Computed values

| Compound | Symmetry | Functional | Result |
|---|---|---|---|
| tetragonal intermetallic Y2RuAg | P4/mmm, No. 123 | r²SCAN | interband ε2 (0.5 eV) 37; interband ε2 (0.75 eV) 24; interband ε2 (1 eV) 25; interband ε2 (1.25 eV) 23; interband ε2 (1.5 eV) 18; interband ε2 (2 eV) 13 |
| tetragonal intermetallic MgAg6Zn | P4/mmm, No. 123 | r²SCAN | interband ε2 (3 eV) 5.8; interband ε2 (5 eV) 3.4 |